Crystal	Symmetry	Method	Result
W3Sr5O14	Aea2, #41	r²SCAN	unit cell volume 1263 Å³; number of atoms in the cell 88
Mo2CrSiN2	P4mm, #99	BEEF-vdW	volume of the conventional unit cell 66.74 Å³; number of formula units Z 1
Zr2Pd	I4/mcm, #140	r²SCAN	volume of the conventional unit cell 241.8 Å³; number of atoms in the cell 12
ZnO	F-43m	GGA-PBEsol	unit cell volume 94.77 Å³; number of formula units Z 4
anatase (TiO2)	-	LDA	volume of the conventional unit cell (12 atoms) 132.3 Å³
Ruddlesden-Popper SnBa2O4	-	r²SCAN	conventional cell volume (14 atoms) 230.6 Å³
1T-NbSe2	P-3m1	LDA	cell volume V (Z = 1) 60.45 Å³
In4AlGa3S4Se4	Pm	PBE+D3(BJ)	conventional cell volume 404.4 Å³; number of atoms in the cell 16; volume per atom 25.28 Å³
Al5Sb3Te3	Pmm2	GGA-PBEsol	unit cell volume 334.2 Å³; number of formula units Z 1; volume per atom 30.39 Å³
Ni2Gd2O5	P4/mmm, #123	r2SCAN+U	unit cell volume (Z = 1) 103.9 Å³
PdNi3TiZrHfAs4	Pm, #6	r²SCAN	unit-cell volume (11 atoms) 176.3 Å³; volume per atom 16.03 Å³
Ag2BrI	P4mm, #99	GFN1-xTB (tight binding)	unit-cell volume 117.4 Å³; number of formula units Z 1; volume per atom 29.34 Å³